Computed values

Q: What does DFT-r2SCAN give for HgRaTeS [Cmc2_1, No. 36] (gap: own, wavelength: 589, thickness: 500)?
A: The birefringence at 589 nm is 0.207.

Q: What does DFT-PBE give for NaICl2 [R-3m, No. 166]?
A: The D_calc is 2.69 g/cm^3, the energy above the lowest-energy combination of other phases is 12 meV per atom and the crystal binding energy relative to isolated atoms is 2.32 eV per atom.